First-principles data

Within MS-B86bl, PbCd3Se2S2 (C2) (sheared by +4.5% between the [001] and [010] axes) is found to have a calculated VBM–CBM gap of 1.69 eV.

Within DFT-HSE06, C18H10Cl2N2O (P-1) is found to have a calculated VBM–CBM gap of 3.88 eV.

ordered Ge0.2Si0.8C (Cm) was studied in DFT-r2SCAN, where its calculated VBM–CBM gap equals 0.00 eV.

Within DFT-r2SCAN, NaAuS4O14 (P2_1/c) is found to have a calculated VBM–CBM gap of 2.40 eV.